Within r2SCAN + spin-orbit coupling, monoclinic Al2As4CaSr2 [C2/m, #12] (remark: The undoped crystal's own electrons and holes change the coefficient by 10 μV/K or more up to 10¹⁸ per cm³ at 600 K and up to 10¹⁹ at 900 K, and the second set's often at heavier doping and lower temperature too. Those values, of which some even have their sign reversed, hang on the gap, and on giving electrons and holes the same relaxation time. r2SCAN usually makes a gap too narrow. HSE06 gives these bands a gap of 0.78 eV) is found to have an intrinsic S at 300 K of -321 μV/K, an intrinsic S at 600 K of -174 μV/K and an intrinsic S at 900 K of -138 μV/K. Cu2MgSiSe3S [Cm] was studied in r2SCAN + spin-orbit coupling, where its intrinsic S at 900 K equals -571 μV/K. monoclinic BCuSe2 [C2/m, #12] was studied in r2SCAN + spin-orbit coupling (remark: The undoped crystal's own electrons and holes change the coefficient by 10 μV/K or more up to 10²¹ per cm³ at 300 K, up to 10²¹ at 600 K and up to 10²¹ at 900 K, and the second set's often at heavier doping and lower temperature too. Those values hang on the overlap, and on giving electrons and holes the same relaxation time. r2SCAN can close a real gap), where its undoped Seebeck coefficient along the third-best conducting direction at 300 K equals 16 μV/K, its undoped Seebeck coefficient along the third-best conducting direction at 600 K equals 21 μV/K and its undoped Seebeck coefficient along the third-best conducting direction at 900 K equals 21 μV/K. monoclinic ordered GeTe0.75S0.25 [P2/c, #13] was studied in r2SCAN + spin-orbit coupling (remark: The undoped crystal's own electrons and holes change the coefficient by 10 μV/K or more up to 10¹⁸ per cm³ at 600 K and up to 10¹⁹ at 900 K, and the second set's often at heavier doping and lower temperature too. Those values hang on the gap, and on giving electrons and holes the same relaxation time. r2SCAN usually makes a gap too narrow. HSE06 gives these bands a gap of 0.65 eV), where its undoped Seebeck coefficient along the third-best conducting direction at 300 K equals 331 μV/K, its undoped Seebeck coefficient along the third-best conducting direction at 600 K equals 176 μV/K and its undoped Seebeck coefficient along the third-best conducting direction at 900 K equals 101 μV/K. Within r2SCAN + spin-orbit coupling, orthorhombic AsDyS [Pnma, #62] (remark: The undoped crystal's own electrons and holes change the coefficient by 10 μV/K or more up to 10¹⁹ per cm³ at 300 K, up to 10¹⁹ at 600 K and up to 10²⁰ at 900 K, and the second set's often at heavier doping and lower temperature too. Those values, of which some even have their sign reversed, hang on the gap, and on giving electrons and holes the same relaxation time. r2SCAN usually makes a gap too narrow. In the DFT code and without spin-orbit coupling, HSE06 gives these bands a gap of 0.03 eV) is found to have an intrinsic Seebeck coefficient along the a axis at 300 K of 189 μV/K, an intrinsic Seebeck coefficient along the a axis at 600 K of 94 μV/K, an intrinsic Seebeck coefficient along the a axis at 900 K of 81 μV/K, an intrinsic S_bb(300 K) of -140 μV/K, an intrinsic S_bb(600 K) of -92 μV/K and an intrinsic S_bb(900 K) of -80 μV/K. rhombohedral ordered GeTe0.25Se0.75 [R3m, #160] was studied in HSE06 + spin-orbit coupling, where its intrinsic Seebeck coefficient along the a axis at 300 K equals 45 μV/K, its intrinsic Seebeck coefficient along the a axis at 600 K equals 50 μV/K, its intrinsic Seebeck coefficient along the a axis at 900 K equals 52 μV/K, its Seebeck coefficient S_c of the undoped material at 300 K equals -227 μV/K, its Seebeck coefficient S_c of the undoped material at 600 K equals -170 μV/K and its Seebeck coefficient S_c of the undoped material at 900 K equals -139 μV/K. triclinic Ba3O4P2Se4 [P-1, #2] was studied in r2SCAN + spin-orbit coupling, where its intrinsic S(900 K) along the σ_max axis equals -237 μV/K, its thermopower S at 900 K (undoped, direction of second-highest electrical conductivity) equals -749 μV/K and its undoped Seebeck coefficient along the third-best conducting direction at 900 K equals 189 μV/K. trigonal CdO [P3m1, #156] was studied in r2SCAN + spin-orbit coupling (remark: The undoped crystal's own electrons and holes change the coefficient by 10 μV/K or more up to 10¹⁹ per cm³ at 300 K, up to 10²⁰ at 600 K and up to 10²⁰ at 900 K, and the second set's often at heavier doping and lower temperature too. Those values, of which some even have their sign reversed, hang on the gap, and on giving electrons and holes the same relaxation time. r2SCAN usually makes a gap too narrow), where its intrinsic S at 300 K equals -158 μV/K, its intrinsic S at 600 K equals -115 μV/K and its intrinsic S at 900 K equals -99 μV/K. orthorhombic CuHg2InS4 [Pmn2_1, #31] was studied in HSE06 + spin-orbit coupling, where its intrinsic S at 600 K equals -503 μV/K and its intrinsic S at 900 K equals -330 μV/K. rhombohedral InSbTe3 [R3m, #160] was studied in r2SCAN + spin-orbit coupling (remark: The undoped crystal's own electrons and holes change the coefficient by 10 μV/K or more up to 10¹⁹ per cm³ at 300 K, up to 10²⁰ at 600 K and up to 10²⁰ at 900 K, and the second set's often at heavier doping and lower temperature too. Those values, of which some even have their sign reversed, hang on the overlap, and on giving electrons and holes the same relaxation time. r2SCAN can close a real gap. HSE06 gives these bands a gap of 0.12 eV), where its intrinsic S at 300 K equals -74 μV/K, its intrinsic S at 600 K equals -84 μV/K and its intrinsic S at 900 K equals -70 μV/K. tetragonal BeHg4Se5 [I-4, #82] was studied in r2SCAN + spin-orbit coupling (remark: The undoped crystal's own electrons and holes change the coefficient by 10 μV/K or more up to 10¹⁹ per cm³ at 300 K, up to 10¹⁹ at 600 K and up to 10²⁰ at 900 K, and the second set's often at heavier doping and lower temperature too. Those values, of which some even have their sign reversed, hang on the gap, and on giving electrons and holes the same relaxation time. r2SCAN usually makes a gap too narrow. HSE06 gives these bands a gap of 0.50 eV), where its intrinsic Seebeck coefficient along the a axis at 300 K equals -116 μV/K, its intrinsic Seebeck coefficient along the a axis at 600 K equals -89 μV/K, its intrinsic Seebeck coefficient along the a axis at 900 K equals -78 μV/K, its Seebeck coefficient S_c of the undoped material at 300 K equals -119 μV/K, its Seebeck coefficient S_c of the undoped material at 600 K equals -97 μV/K and its Seebeck coefficient S_c of the undoped material at 900 K equals -88 μV/K. Within HSE06 + spin-orbit coupling, Sr2CaIn2As4 [C2/m] is found to have an intrinsic S at 600 K of -225 μV/K and an intrinsic S at 900 K of -159 μV/K. Ni2In-type CaH2 [P6_3/mmc, #194] was studied in r2SCAN + spin-orbit coupling, where its intrinsic Seebeck coefficient along the a axis at 600 K equals 489 μV/K, its intrinsic Seebeck coefficient along the a axis at 900 K equals 326 μV/K, its Seebeck coefficient S_c of the undoped material at 600 K equals -794 μV/K and its Seebeck coefficient S_c of the undoped material at 900 K equals -568 μV/K. tetragonal Ag3S4Sb [I-42m, #121] was studied in r2SCAN + spin-orbit coupling (remark: The undoped crystal's own electrons and holes change the coefficient by 10 μV/K or more up to 10¹⁹ per cm³ at 600 K and up to 10¹⁹ at 900 K, and the second set's often at heavier doping and lower temperature too. Those values, of which some even have their sign reversed, hang on the gap, and on giving electrons and holes the same relaxation time. r2SCAN usually makes a gap too narrow. HSE06 gives these bands a gap of 1.16 eV), where its intrinsic S at 300 K equals -585 μV/K, its intrinsic S at 600 K equals -262 μV/K and its intrinsic S at 900 K equals -166 μV/K. Within HSE06 + spin-orbit coupling, Th2AlH4 [I4/mcm] is found to have an intrinsic S at 300 K of 4 μV/K, an intrinsic S at 600 K of 7 μV/K and an intrinsic S at 900 K of 7 μV/K. Within r2SCAN + spin-orbit coupling, HgZnSe2 [Pna21] (remark: The undoped crystal's own electrons and holes change the coefficient by 10 μV/K or more up to 10¹⁸ per cm³ at 600 K and up to 10¹⁹ at 900 K, and the second set's often at heavier doping and lower temperature too. Those values, of which some even have their sign reversed, hang on the gap, and on giving electrons and holes the same relaxation time. r2SCAN usually makes a gap too narrow. HSE06 gives these bands a gap of 0.97 eV) is found to have an intrinsic S at 300 K of -656 μV/K, an intrinsic S at 600 K of -333 μV/K and an intrinsic S at 900 K of -224 μV/K.